Simulation summary

Crystal, Functional, Root-mean-square displacement of Ta along one axis at 0 K [Å], Root-mean-square displacement of Ge along one axis at 0 K [Å]
Ni3P-type Ta3Ge, r²SCAN, 0.029, 0.035